At the HSE06 level, monoclinic InGaAl2P2Sb2 (space group P2, #3) shows a shortest In nearest-neighbour distance of 2.580 Å and a longest center-to-vertex distance in the In coordination polyhedron of 2.740 Å.